{"compound": "K2Pd3Te4", "space_group": "Fddd", "method": "HSE", "calculated least direct gap [eV]": 1.01}